crystal	space group	functional	result
rhombohedral Li5HF4	R-3m, #166	HSE06	calculated least direct gap 7.08 eV; calculated band gap with spin-orbit coupling 6.50 eV
hexagonal YCoP	P6_3/mmc, #194	r2SCAN	absorption of a small sphere in water (400 to 700 nm) 31 μm²/μm³; absorption of a small sphere in water (700 to 1350 nm) 5.2 μm²/μm³